DFT results

crystal, space group, theory, unit cell volume [Å³], number of atoms in the cell
Ta4Ni2N, Fd-3m, r2SCAN, 1536, 112